| Crystal | Space group | Functional | Unit cell volume (Z = 2) [Å³] |
|---|---|---|---|
| orthorhombic Cu₂SiS₃ | Imm2, No. 44 | r2SCAN+rVV10 | 206.9 |